First-principles data

compound & symmetry & system & functional & remark & result \\
\hline
CaPd2Ge2 & P4/nmm, #129 & - & DFT (r2SCAN) & - & mean Bader basin volume (Ca) 13.9 Å³; mean Bader basin volume (Pd) 21.3 Å³; mean Bader basin volume (Ge) 18.6 Å³ \\
Tm6Co2Ga & Immm, #71 & - & DFT (r2SCAN) & - & shear modulus 34.5 GPa; Young's modulus 87.4 GPa; Poisson ratio 0.27; density 9.79 g/cm³; hydrostatic bulk modulus 62.8 GPa; universal anisotropy index 0.04 \\
K2VF5 & Immm, #71 & - & r²SCAN+U & - & quadrupole coupling size (V) 9.50 MHz; highest NQR line (V) 2.03 MHz \\
Nb2WZn & P4/mmm & - & DFT (r2SCAN) & - & field gradient Vzz (Nb) 0.74 ×10²¹ V/m²; field gradient's asymmetry (Nb) 0.00; quadrupole coupling size (Nb) 5.75 MHz; highest NQR line (Nb) 0.959 MHz; field gradient Vzz (W) 4.78 ×10²¹ V/m²; field gradient's asymmetry (W) 0.00 \\
Ca5Cu3 & I4/mcm & - & DFT (r2SCAN) & - & volume 27.0 Å³ per atom \\
C19H14O2S3 & P-1, #2 & - & r²SCAN+rVV10 & - & energy above hull 200 meV/atom; cohesive energy 5.16 eV/atom; density 1.51 g/cm³ \\
InAl6BN8 & P3m1, #156 & - & DFT (PBEsol) & - & mean electron effective mass 0.52 electron masses \\
Pt8GeSi2 & C2/m, #12 & - & DFT (r2SCAN) & - & elastic constant (C44) 41.1 GPa; elastic constant (C55) 67.2 GPa; elastic constant (C66) 96.2 GPa; elastic constant (C15) -8.3 GPa; elastic constant (C25) -22.8 GPa; elastic constant (C35) 44.5 GPa \\
DyBi2O4Cl & P4/mmm, #123 & - & DFT (r2SCAN) & - & electron Frohlich coupling 1.47; electron polaron binding 71 meV; electron polaron mass 0.38 m_e; hole Frohlich coupling 2.92; hole polaron binding 144 meV; hole polaron mass 2.1 m_e \\
Sr3Ga2O6 & I4/mmm & - & the study of doping limits (r²SCAN, against HSE06's band edges) & - & n-type doping limit below the conduction-band bottom -0.07 eV; p-type doping limit above the valence-band top 0.83 eV \\
Al7BN8 & Cm, #8 & C-for-N substitution, Wyckoff position 2a (0.42, 0, 0.67) & hybrid DFT (HSE06) & - & transition level above valence band (+3/+2) 0.71 eV; transition level below conduction band (+3/+2) 4.34 eV; transition level above valence band (+2/+1) 1.17 eV; transition level below conduction band (+2/+1) 3.89 eV; transition level above valence band (+1/0) 1.36 eV; transition level below conduction band (+1/0) 3.70 eV \\
molybdenum dioxide (10-1) (P21/c) on platinum silicide (011) (Pnma) & - & - & r²SCAN+rVV10 & - & work of separation 1.60 J/m²; shortest distance across 1.65 Å; contact potential -0.21 eV \\
HgCd2SeS2 & Cmc21, #36 & - & an optimally tuned hybrid (PBE-based) & - & tuned share of exact exchange at short range 30.5 %; spread of the Wannier function that it's tuned on 3.10 Å² \\
MgHfN2 & I41/amd, #141 & - & hybrid DFT (HSE06) & - & computed band gap 1.78 eV \\
two-layer ZrTe2 & - & - & r²SCAN+rVV10 & this method failed a lab check: work of separation & work of separation 0.328 J/m² \\
TiNi2Ru & P4/mmm, #123 & - & DFT (r2SCAN) & - & states at the Fermi level per eV per atom of its element (Ti 3d) 0.37; states at the Fermi level per eV per atom of its element (Ni 3d) 0.47; states at the Fermi level per eV per atom of its element (Ru 4d) 0.98 \\
HgUBr3 & R-3, #148 & - & r²SCAN+rVV10 & - & field gradient Vzz (Br) -10.8 ×10²¹ V/m²; field gradient's asymmetry (Br) 0.29; quadrupole coupling size (Br) 80.8 MHz; highest NQR line (Br) 41.0 MHz \\
Ba3Eu2MoO9 & C2/m, #12 & - & DFT (r2SCAN) & - & energy above hull 31 meV/atom; cohesive energy 5.68 eV/atom; density 6.62 g/cm³ \\
HoNi4Au & F-43m, #216 & - & DFT (r2SCAN) & - & plasma frequency 3.15 eV; rms Fermi velocity 2.39 ×10⁵ m/s; resistivity times mean free path 15.0 ×10⁻¹⁶ Ω m²; spin polarisation of current -6 % \\
Mg2ZnAs2 & I41/acd, #142 & - & r²SCAN+rVV10 & - & density 3.95 g/cm³; energy above competing phases 67 meV/atom; cohesive energy 2.82 eV/atom \\
GaAlN2 & Cm, #8 & -2.4% equibiaxial strain in (001) & DFT (r2SCAN) & - & longest distance from Al to its first shell of neighbours 1.892 Å; strain normal to the (001) plane 1.700 % \\
La3PtAg2In3 & P-62m, #189 & - & DFT (r2SCAN) & - & shear modulus 27.5 GPa; Young's modulus 73.0 GPa; Poisson ratio 0.33; density 8.54 g/cm³; hydrostatic bulk modulus 69.7 GPa; universal anisotropy index 0.34 \\
CaHf2ZrN4 & Imma, #74 & - & DFT (r2SCAN) & - & states at the Fermi level per eV per atom of its element (Ca 3d) 0.12; states at the Fermi level per eV per atom of its element (Hf 5d) 0.28; states at the Fermi level per eV per atom of its element (Zr 4d) 0.58; states at the Fermi level per eV per atom of its element (N 2p) 0.078 \\
HoPS4 & I41/acd & at 600 K & DFT (r2SCAN) & - & lattice thermal conductivity (a) 0.79 W/(m K); lattice thermal conductivity (b) 0.79 W/(m K); lattice thermal conductivity (c) 0.86 W/(m K) \\